InTe(111) deposited on CoSi$_2$(111)
functional: r2SCAN+rVV10
separation work: 1.41 J/m2
smallest cross-interface atomic separation: 2.55 Å
interfacial contact potential: -1.10 eV

Tl3U2PuSe6 in C2/m
functional: r2SCAN+rVV10
avg. Bader charge (Tl): 0.55 e
avg. Bader charge (U): 1.84 e
avg. Bader charge (Pu): 1.63 e
avg. Bader charge (Se): -1.16 e

CoSnNbO$_6$ in P2
functional: r2SCAN+U+rVV10
mass per unit volume: 6.11 g/cm³
decomposition energy (negative if stable): 56 meV/atom

Zr2SeS3 in C2/m
functional: HSE06+SOC
undoped electrical conductivity over relaxation time at 600 K: 3.9e-05 ×10¹⁸ per Ω m s
undoped electrical conductivity over relaxation time at 900 K: 0.0046 ×10¹⁸ per Ω m s

Fe$_3$Pd$_8$ in C2/m
functional: r2SCAN
magnetization M: 1.11 μB/atom

La$_2$Ir$_3$PdAs$_4$ in P$\bar{4}$m2
functional: r2SCAN
σ$_{abs}$/V for a small spherical nanoparticle in water at λ = 400–700 nm: 16 μm²/μm³
σ$_{abs}$/V for a small spherical nanoparticle in water at λ = 700–1350 nm: 7.9 μm²/μm³

Ga$_3$AlP$_2$Sb$_2$ in P3m1, +2% uniaxial strain along [11-20], other dimensions held
functional: PET-OMat-S (machine-learned potential)
frequency of the lowest Γ-point optical mode (negative values denote imaginary frequencies): 39.28 cm⁻¹

calcite-type scandium borate in R$\bar{3}$c, V$_\text{B}$ defect
functional: r2SCAN with HSE06 band edges
unpaired-electron count n$_{unp}$ at a net charge of +2: 1
unpaired-electron count n$_{unp}$ at a net charge of +1: 0.00
unpaired-electron count n$_{unp}$ at a net charge of -2: 1
unpaired-electron count n$_{unp}$ at a net charge of -3: 0.00